| crystal | symmetry | case | functional | remark | cell spin magnetic moment [Bohr magnetons] | largest on-site spin moment [Bohr magnetons] |
|---|---|---|---|---|---|---|
| KLiSe | P4/nmm | Cd substituting for Li, 1 in 16 | LDA | doubtful | 0.000 | 0.000 |
| Hf₂SnSe₆ | P3̄m1, trigonal | N dopant on a Se site (site 1 of 3), 1-in-24 replacement | LDA | doubtful | 0.334 | 0.043 |
| CaF₂ | Fm3̄m, cubic | Y dopant on a Ca site, 1-in-8 replacement | LDA | doubtful: the moment doesn't fit the electron count, so bands are partly filled on this k-mesh | 0.521 | 0.191 |
| Cs2MnTe2 | C2/c | Rb substituting for Cs, 1 in 12 | r²SCAN+rVV10 | - | 0.000 | 4.351 |
| ordered InP₀.₇₅Sb₀.₂₅ | P3m1, trigonal | neutral vacancy on the In sublattice (site 3 of 4), 32-atom supercell | r2SCAN | doubtful: the moment doesn't fit the electron count, so bands are partly filled on this k-mesh | 1.22 | 0.430 |
| ordered Sn₀.₅Ge₀.₅N | Ima2, orthorhombic | Al dopant on a Sn site, 1-in-8 replacement | r2SCAN | - | 0.999 | 0.218 |
| LiAuO₂ | C2/c, monoclinic | Co dopant on an Au site, 12.5% Co substitution | PBEsol | - | 2 | 1.503 |
| GeAsSe | - | neutral As-on-Ge antisite (site 1 of 2) in a sheet, 24-atom cell | PBEsol | doubtful: the moment doesn't fit the electron count, so bands are partly filled on this k-mesh | 0.501 | 0.038 |
| Mg₂CdZn₃O₆ | R3, rhombohedral | neutral vacancy on the Mg sublattice (site 2 of 2), 24-atom supercell | r2SCAN | - | 2 | 0.365 |
| HfZrSi₂O₈ | I4̄, tetragonal | Cl dopant on an O site (site 1 of 2), 1-in-16 replacement | AM05 | - | 1 | 0.273 |
| LiGeTaO₅ | C2/c, monoclinic | Ga dopant on a Ge site, 1-in-4 replacement | PBEsol | - | 1 | 0.179 |
| VMoO5 | P4/n | N substituting for O (1-fold site), 10% N | HSE06 | - | 1 | 0.984 |
| Sc₂GaAlO₆ | R3, rhombohedral | Ge dopant on a Ga site, 1-in-4 replacement | PBE | - | 0.998 | 0.302 |
| KAgO₂ | Cmcm, orthorhombic | Sr dopant on a K site, 12.5% Sr substitution | r2SCAN | doubtful: the moment doesn't fit the electron count, so bands are partly filled on this k-mesh | 0.775 | 0.166 |
| Mg₄MnO₅ | R3̄m, rhombohedral | neutral vacancy on the O sublattice (site 3 of 3), 40-atom supercell | LDA | - | 19.99 | 4.448 |
| Hf₂TiS₆ | P3̄m1, trigonal | In dopant on a Hf site, 12.5% In substitution | r²SCAN+D3(BJ) | doubtful | 0.330 | 0.015 |